Within DFT-PBEsol, thorium iron carbide (ThFeC) (space group P4_2/mmc) is found to have an elastic shear modulus of 51 GPa and an elastic modulus (E) of 138 GPa.

chromium germanium tritelluride (space group R-3) was studied in r2SCAN+rVV10, where its magnitude of m_s(Cr) with SOC equals 3.20 μB and its net spin magnetic moment including spin–orbit interaction equals 3.01 μB per formula unit.

Within DFT-r2SCAN, Mg2ZnGa3 intermetallic (space group Cm) is found to have an ε_2 at 3 eV excluding the intraband (Drude) term of 21 and an ε_2 at 5 eV excluding the intraband (Drude) term of 3.2.

Within DFT-PBEsol, a (100) film of ScAgGa (about 9 Å thick ({11-20} on the underlying hexagonal axes), with Mg for the outermost Ag) is found to have a workfunction of 4.06 eV.

Within r2SCAN+U, SrZnMnF6 (space group P312) (at 300 K) is found to have an a-axis lattice thermal conductivity of 2.9 W/(m·K), a lattice thermal conductivity along [010] of 2.9 W/(m·K) and a phonon thermal conductivity parallel to c of 2.5 W/(m·K).

Within DFT-r2SCAN, lanthanum cobalt tin carbide (La21Co8Sn7C12) (space group Fm-3m) is found to have a La 5d partial density of states at the Fermi level per eV per La atom of 0.57, a La 4f partial density of states at the Fermi level per eV per La atom of 0.072, a Co 3d partial density of states at the Fermi level per eV per Co atom of 0.62, a Sn 5s partial density of states at the Fermi level per eV per Sn atom of 0.007, a Sn 5p partial density of states at the Fermi level per eV per Sn atom of 0.25 and a C 2p partial density of states at the Fermi level per eV per C atom of 0.19.

Within vdW-DF-C09, MoNi5 intermetallic (space group Cmmm) is found to have a DOS near E_F (about ±0.2 eV) of 0.932 states/eV per atom.

chromium molybdenum selenide (CrMoSe4) (space group Pm) was studied in r2SCAN+rVV10, where its magnetic moment per atom equals 0.00 μ_B/atom.

Within DFT-PBEsol, Si4GeSn3 (space group R3m) is found to have a lowest zone-center optical phonon frequency (negative if imaginary) of 33.32 cm^-1.

Within DFT-r2SCAN, Cr2NiRu (space group I4/mmm) is found to have a maximum local spin magnetic moment μ_spin within a sphere of 2.52 μB.

Within DFT-r2SCAN, RhPtZn intermetallic (space group Pm) is found to have a calculated electronic band gap of 0.00 eV.

Within r2SCAN+rVV10, the (001) surface of C20H44Li2N4 (space group P-1) (ending in H over H (out of CH2), CH (out of CH2), H (out of CH2), CH, CH (out of CH2) and 2 H, from the bulk band edges) is found to have a surface ionization energy of 3.88 eV.